{"compound": "CsSbS2", "space_group": "C2/c", "method": "hybrid DFT (HSE06)", "theoretical band gap [eV]": 2.62}
{"compound": "cubic Na2HgSn", "space_group": "F-43m, cubic", "method": "DFT (r2SCAN)", "ρ_calc [g/cm³]": 6.42, "energy relative to competing phases [meV per atom]": 34, "energy of cohesion [eV/atom]": 1.73, "total density of states (TDOS) at EF [per eV per atom]": 0.09}
{"compound": "cubic Ba2SbCl", "space_group": "Fm-3m, cubic", "method": "r2SCAN+rVV10", "heat of formation [eV/atom]": -1.90}
{"compound": "orthorhombic RbSnBr3", "space_group": "Pna2_1, orthorhombic", "method": "r2SCAN+rVV10", "ρ_calc [g/cm³]": 4.10, "energy relative to competing phases [meV per atom]": 23, "energy of cohesion [eV/atom]": 3.06}